- Pu7SeBr12 (space group R-3, No. 148): r²SCAN+U plutonium 6d density of states at the Fermi energy per eV per plutonium atom 0.11, plutonium 5f density of states at the Fermi energy per eV per plutonium atom 0.52, selenium 4p density of states at the Fermi energy per eV per selenium atom 0.024, bromine 4p density of states at the Fermi energy per eV per bromine atom 0.016
- intermetallic Ti5AgSn3 (space group P6_3/mcm, No. 193): r2SCAN meta-GGA titanium 3d density of states at the Fermi energy per eV per titanium atom 0.96, silver 4d density of states at the Fermi energy per eV per silver atom 0.052, tin 5s density of states at the Fermi energy per eV per tin atom 0.006, tin 5p density of states at the Fermi energy per eV per tin atom 0.077
- intermetallic Zr4AgZn3 (space group P4/mmm, No. 123): r2SCAN meta-GGA zirconium 4d density of states at the Fermi energy per eV per zirconium atom 1.50, silver 4d density of states at the Fermi energy per eV per silver atom 0.26, zinc 3d density of states at the Fermi energy per eV per zinc atom 0.013
- intermetallic Sr2Ni7 (space group R-3m, No. 166): r2SCAN meta-GGA strontium 4d density of states at the Fermi energy per eV per strontium atom 0.19, nickel 3d density of states at the Fermi energy per eV per nickel atom 0.75
- hafnium zirconium manganese antimonide Hf2Zr8MnSb5 (space group I422, No. 97): r2SCAN meta-GGA hafnium 5d density of states at the Fermi energy per eV per hafnium atom 0.92, zirconium 4d density of states at the Fermi energy per eV per zirconium atom 0.83, manganese 3d density of states at the Fermi energy per eV per manganese atom 0.74, antimony 5s density of states at the Fermi energy per eV per antimony atom 0.013, antimony 5p density of states at the Fermi energy per eV per antimony atom 0.10
- Pd2PtAg9 (space group P4/mmm): r2SCAN meta-GGA palladium 4d density of states at the Fermi energy per eV per palladium atom 0.18, platinum 5d density of states at the Fermi energy per eV per platinum atom 0.23, silver 4d density of states at the Fermi energy per eV per silver atom 0.058
- lanthanum copper germanide La5Cu2Ge (space group I4/mcm, No. 140): r2SCAN meta-GGA lanthanum 5d density of states at the Fermi energy per eV per lanthanum atom 1.13, lanthanum 4f density of states at the Fermi energy per eV per lanthanum atom 0.12, copper 3d density of states at the Fermi energy per eV per copper atom 0.12, germanium 4s density of states at the Fermi energy per eV per germanium atom 0.040, germanium 4p density of states at the Fermi energy per eV per germanium atom 0.29
- intermetallic ZrPt2Zn2 (space group P2_1/m, No. 11): r2SCAN meta-GGA zirconium 4d density of states at the Fermi energy per eV per zirconium atom 0.62, platinum 5d density of states at the Fermi energy per eV per platinum atom 0.15, zinc 3d density of states at the Fermi energy per eV per zinc atom 0.008
- Ca2Ir3In5 (space group Cmc21): r2SCAN meta-GGA calcium 3d density of states at the Fermi energy per eV per calcium atom 0.27, iridium 5d density of states at the Fermi energy per eV per iridium atom 0.48, indium 5s density of states at the Fermi energy per eV per indium atom 0.053, indium 5p density of states at the Fermi energy per eV per indium atom 0.35
- platinum tin telluride Pt6SnTe2 (space group I4mm, No. 107): r2SCAN meta-GGA platinum 5d density of states at the Fermi energy per eV per platinum atom 0.28, tin 5s density of states at the Fermi energy per eV per tin atom 0.033, tin 5p density of states at the Fermi energy per eV per tin atom 0.13, tellurium 5s density of states at the Fermi energy per eV per tellurium atom 0.030, tellurium 5p density of states at the Fermi energy per eV per tellurium atom 0.38
- calcium indium germanide Ca4In3Ge (space group P4/mmm, No. 123): r2SCAN meta-GGA calcium 3d density of states at the Fermi energy per eV per calcium atom 0.28, indium 5s density of states at the Fermi energy per eV per indium atom 0.050, indium 5p density of states at the Fermi energy per eV per indium atom 0.47, germanium 4s density of states at the Fermi energy per eV per germanium atom 0.040, germanium 4p density of states at the Fermi energy per eV per germanium atom 0.55
- TlTe2O6 (space group Fd-3m, No. 227): r2SCAN meta-GGA thallium 6s density of states at the Fermi energy per eV per thallium atom 0.00, thallium 6p density of states at the Fermi energy per eV per thallium atom 0.003, tellurium 5s density of states at the Fermi energy per eV per tellurium atom 0.051, tellurium 5p density of states at the Fermi energy per eV per tellurium atom 0.009, oxygen 2p density of states at the Fermi energy per eV per oxygen atom 0.024
- intermetallic LiCa2Rh2 (space group Immm, No. 71): r2SCAN meta-GGA calcium 3d density of states at the Fermi energy per eV per calcium atom 0.20, rhodium 4d density of states at the Fermi energy per eV per rhodium atom 0.42
- Y2NiGaGe5 (space group Amm2): r2SCAN meta-GGA yttrium 4d density of states at the Fermi energy per eV per yttrium atom 0.52, nickel 3d density of states at the Fermi energy per eV per nickel atom 0.40, gallium 4s density of states at the Fermi energy per eV per gallium atom 0.028, gallium 4p density of states at the Fermi energy per eV per gallium atom 0.22, germanium 4s density of states at the Fermi energy per eV per germanium atom 0.016, germanium 4p density of states at the Fermi energy per eV per germanium atom 0.28
- niobium manganese ruthenium germanide NbMnRuGe (space group F-43m, No. 216): r2SCAN meta-GGA niobium 4d density of states at the Fermi energy per eV per niobium atom 0.092, manganese 3d density of states at the Fermi energy per eV per manganese atom 0.067, ruthenium 4d density of states at the Fermi energy per eV per ruthenium atom 0.034, germanium 4s density of states at the Fermi energy per eV per germanium atom 0.00, germanium 4p density of states at the Fermi energy per eV per germanium atom 0.004
- intermetallic La3Pt6Zn2 (space group Im-3m, No. 229): r2SCAN meta-GGA lanthanum 5d density of states at the Fermi energy per eV per lanthanum atom 0.72, lanthanum 4f density of states at the Fermi energy per eV per lanthanum atom 0.063, platinum 5d density of states at the Fermi energy per eV per platinum atom 0.18, zinc 3d density of states at the Fermi energy per eV per zinc atom 0.009
- barium magnesium tin oxide Ba3MgSn2O9 (space group P-3m1, No. 164): r2SCAN meta-GGA barium 5d density of states at the Fermi energy per eV per barium atom 0.048, tin 5s density of states at the Fermi energy per eV per tin atom 0.001, tin 5p density of states at the Fermi energy per eV per tin atom 0.012, oxygen 2p density of states at the Fermi energy per eV per oxygen atom 0.74
- Mg5AgAu6 (space group Immm): r2SCAN meta-GGA silver 4d density of states at the Fermi energy per eV per silver atom 0.037, gold 5d density of states at the Fermi energy per eV per gold atom 0.046
- intermetallic Mg5CrRh6 (space group Immm, No. 71): r2SCAN meta-GGA chromium 3d density of states at the Fermi energy per eV per chromium atom 0.86, rhodium 4d density of states at the Fermi energy per eV per rhodium atom 0.52
- intermetallic VCo2Ni (space group P4/mmm, No. 123): r2SCAN meta-GGA vanadium 3d density of states at the Fermi energy per eV per vanadium atom 0.38, cobalt 3d density of states at the Fermi energy per eV per cobalt atom 0.42, nickel 3d density of states at the Fermi energy per eV per nickel atom 0.17
- BaCu4Si2 (space group Cmmm): r2SCAN meta-GGA barium 5d density of states at the Fermi energy per eV per barium atom 0.42, copper 3d density of states at the Fermi energy per eV per copper atom 0.12, silicon 3p density of states at the Fermi energy per eV per silicon atom 0.59
- Ba2Pt4In3Sb (space group P-4m2): r2SCAN meta-GGA barium 5d density of states at the Fermi energy per eV per barium atom 0.32, platinum 5d density of states at the Fermi energy per eV per platinum atom 0.20, indium 5s density of states at the Fermi energy per eV per indium atom 0.089, indium 5p density of states at the Fermi energy per eV per indium atom 0.41, antimony 5s density of states at the Fermi energy per eV per antimony atom 0.034, antimony 5p density of states at the Fermi energy per eV per antimony atom 0.28
- intermetallic Ta8Al7 (space group P4_2/mnm, No. 136): r2SCAN meta-GGA tantalum 5d density of states at the Fermi energy per eV per tantalum atom 0.77, aluminum 3p density of states at the Fermi energy per eV per aluminum atom 0.21
- yttrium gold sulfide Y7Au2S2 (space group Imm2, No. 44): r2SCAN meta-GGA yttrium 4d density of states at the Fermi energy per eV per yttrium atom 0.67, gold 5d density of states at the Fermi energy per eV per gold atom 0.057, sulfur 3p density of states at the Fermi energy per eV per sulfur atom 0.038